When trigonal Zr13Hg6N8 [P-3m1, no. 164] is calculated with DFT-PBEsol, the computed band gap is 0.00 eV.
We ran DFT-r2SCAN on monoclinic Y4GaSe2S [P2/m, no. 10] and found that its computed band gap is 0.00 eV.
We ran DFT-HSE06 on rhombohedral Sc3In3UTe8 [R-3m, no. 166] and found that its computed band gap is 0.00 eV.
When tetragonal YPt3P [I4mm, no. 107] is calculated with DFT-r2SCAN, the computed band gap is 0.00 eV.